Calculated properties

[r²SCAN] CsPdHg3 in Pm-3m: Pd-4d N(EF) per eV per Pd atom = 0.12, Hg-5d N(EF) per eV per Hg atom = 0.007
[r²SCAN] Zr5In in P-62m: Zr-4d N(EF) per eV per Zr atom = 0.75, In-5s N(EF) per eV per In atom = 0.021, In-5p N(EF) per eV per In atom = 0.18
[r²SCAN] Lu8CoIn3 in P6_3mc: Lu-5d N(EF) per eV per Lu atom = 0.15, Lu-4f N(EF) per eV per Lu atom = 0.00, Co-3d N(EF) per eV per Co atom = 0.099, In-5s N(EF) per eV per In atom = 0.005, In-5p N(EF) per eV per In atom = 0.067
[r²SCAN] SrRh2GeAs in I4mm: Sr-4d N(EF) per eV per Sr atom = 0.37, Rh-4d N(EF) per eV per Rh atom = 0.67, Ge-4s N(EF) per eV per Ge atom = 0.034, Ge-4p N(EF) per eV per Ge atom = 0.22, As-4s N(EF) per eV per As atom = 0.021, As-4p N(EF) per eV per As atom = 0.41
[r²SCAN] Zr4Ga3 in P6/mmm: Zr-4d N(EF) per eV per Zr atom = 0.50, Ga-4s N(EF) per eV per Ga atom = 0.009, Ga-4p N(EF) per eV per Ga atom = 0.090
[r²SCAN] MgAgGa2 in C2/c: Ag-4d N(EF) per eV per Ag atom = 0.044, Ga-4s N(EF) per eV per Ga atom = 0.099, Ga-4p N(EF) per eV per Ga atom = 0.33
[r²SCAN] MoPd in Pmma: Mo-4d N(EF) per eV per Mo atom = 0.96, Pd-4d N(EF) per eV per Pd atom = 0.42
[r²SCAN] YWB3 in P2_1/m: Y-4d N(EF) per eV per Y atom = 0.29, W-5d N(EF) per eV per W atom = 0.52, B-2p N(EF) per eV per B atom = 0.073
[r²SCAN] Ag2Au5 in C2/c: Ag-4d N(EF) per eV per Ag atom = 0.049, Au-5d N(EF) per eV per Au atom = 0.079
[r²SCAN] iron ditelluride in Pa-3: Fe-3d N(EF) per eV per Fe atom = 0.84, Te-5s N(EF) per eV per Te atom = 0.008, Te-5p N(EF) per eV per Te atom = 0.23
[r²SCAN] G-phase Sc6Ni16Si7: Sc-3d N(EF) per eV per Sc atom = 0.72, Ni-3d N(EF) per eV per Ni atom = 0.60, Si-3p N(EF) per eV per Si atom = 0.34
[r²SCAN] La2NiSn3 in Cm: La-5d N(EF) per eV per La atom = 0.58, La-4f N(EF) per eV per La atom = 0.072, Ni-3d N(EF) per eV per Ni atom = 0.33, Sn-5s N(EF) per eV per Sn atom = 0.024, Sn-5p N(EF) per eV per Sn atom = 0.24
[r²SCAN] Bi12AlO20 in I23: Bi-6s N(EF) per eV per Bi atom = 0.16, Bi-6p N(EF) per eV per Bi atom = 0.060, Al-3p N(EF) per eV per Al atom = 0.017, O-2p N(EF) per eV per O atom = 0.49
[r²SCAN] MgZn2Al2 in I4/mmm: Zn-3d N(EF) per eV per Zn atom = 0.009, Al-3p N(EF) per eV per Al atom = 0.32
[r2SCAN+rVV10] EuBi2 in I4_1/amd: Eu-5d N(EF) per eV per Eu atom = 0.20, Eu-4f N(EF) per eV per Eu atom = 0.42, Bi-6s N(EF) per eV per Bi atom = 0.026, Bi-6p N(EF) per eV per Bi atom = 0.35
[r²SCAN] La3Rh2Pt2Ge4 in Immm: La-5d N(EF) per eV per La atom = 0.76, La-4f N(EF) per eV per La atom = 0.084, Rh-4d N(EF) per eV per Rh atom = 0.37, Pt-5d N(EF) per eV per Pt atom = 0.24, Ge-4s N(EF) per eV per Ge atom = 0.017, Ge-4p N(EF) per eV per Ge atom = 0.43